Computed values

With HSE, we obtain for N in an interstitial position (N_i) in a-O-Te (33.3 at.% Te, balance O) (remark: this method missed its lab check; a learned potential made the glass; only 2 of 6 sites gave a value) a standard deviation over sites of the vertical charge transition level above the VBM, charge -3 to -2 of 0.14 eV.

With HSE, we obtain for Te incorporated on the Ga site (Te_Ga) in a-O-In-Ga-Zn (14.3 at.% In, 14.3 at.% Ga and 14.3 at.% Zn, balance O) (remark: this method missed its lab check; a learned potential made the glass; only 3 of 6 sites gave a value) a standard deviation over sites of the vertical charge transition level above the VBM, charge 0 to +1 of 0.61 eV.

With HSE, we obtain for Cu incorporated on the Al site (Cu_Al) in a-O-Al-Si (25 at.% Al and 12.5 at.% Si, balance O) (remark: this method missed its lab check; a learned potential made the glass; HSE06 spreads holes too much in silica; often inside a band) a standard deviation over sites of the vertical charge transition level above the VBM, charge -1 to -2 of 0.64 eV.

Calculations on interstitial Ag in amorphous Sc2O3 with HSE (remark: this method missed its lab check; a learned potential made the glass) yield a standard deviation over sites of the vertical charge transition level above the VBM, charge +3 to +2 of 0.20 eV, a standard deviation over sites of the vertical charge transition level above the VBM, charge +2 to +1 of 0.33 eV, a standard deviation over sites of the vertical charge transition level above the VBM, charge +1 to +2 of 0.32 eV, a standard deviation over sites of the vertical charge transition level above the VBM, charge 0 to +1 of 0.59 eV, a standard deviation over sites of the vertical charge transition level above the VBM, charge 0 to -1 of 0.47 eV and a standard deviation over sites of the vertical charge transition level above the VBM, charge -1 to 0 of 0.37 eV.

Calculations on Cu on Sn's site in amorphous SnO2 with HSE (remark: this method missed its lab check; a learned potential made the glass; often inside a band) yield a standard deviation over sites of the vertical charge transition level above the VBM, charge -1 to -2 of 0.40 eV.

With HSE, we obtain for Re incorporated on the W site (Re_W) in a-O-W (25 at.% W, balance O) (remark: this method missed its lab check; a learned potential made the glass; only 3 of 6 sites gave a value) a standard deviation over sites of the vertical charge transition level above the VBM, charge +1 to 0 of 0.42 eV.